DFT results

r2SCAN predicts that tricopper arsenide in No. 59 has a magnetic moment of 0.00 μB/formula unit.
revTPSS predicts that rocksalt hafnium nitride has a total spin moment per formula unit of 0.00 μB.
LDA gives chromium(II) iodide in No. 36 (remark: other calculations of this phase find no net moment) a total spin moment per formula unit of 4.00 μB.
r2SCAN gives HgS2Sr in No. 166 a magnetic moment of 0.00 μB per formula unit.
HSE06+D3 predicts that GaH2O4Tl in No. 31 has a magnetic moment per formula unit of 0.00 μB.
LDA predicts that AsBiMn2 in No. 187 has a magnetic moment per formula unit of 6.09 μB.
r2SCAN gives double perovskite Ca2O6ScTa a magnetic moment of 0.00 μB per formula unit.
r2SCAN+D4 gives AsOBr3 in Pnma a magnetic moment of 0.00 μB per formula unit.
PBE predicts that ScRhTe in Pnma has a M_tot of 0.00 μB per formula unit.
LAK gives CuFe4Hf in No. 216 a magnetic moment of 9.02 μB/formula unit.
PBE gives GeMnP3 in No. 62 a magnetic moment of 0.00 μB per formula unit.
HSE06 predicts that MnCoPd2Ni8 in P-1 (remark: another spin order may be lower) has a total spin moment per formula unit of 13.62 μB.
r2SCANh gives gadolinium cuprate in No. 139 (remark: in its own antiferromagnetic order) a M_tot of 0.00 μB per formula unit.
HSE06+D3 predicts that BaORb2Te in No. 19 has a total spin moment of 0.00 μB per formula unit.
r2SCAN+U gives La2Np2O9 in No. 2 a magnetic moment of 0.00 μB per formula unit.
r2SCAN predicts that HfMn4Nb in No. 216 has a magnetic moment of 0.00 μB per formula unit.